Co₂ZnGe [Fm3̄m] by r2SCAN → density of states at the Fermi level 0.34 per eV per atom
Ce₂MgNi₂ [P4/mbm] by r2SCAN → density of states at the Fermi level 1.28 per eV per atom
Ba₂Sr₇Ca₃ [P2/m] by r2SCAN → density of states at the Fermi level 0.64 per eV per atom
Sc₅As₂Se₂ [Cmce] by r2SCAN → density of states at the Fermi level 0.59 per eV per atom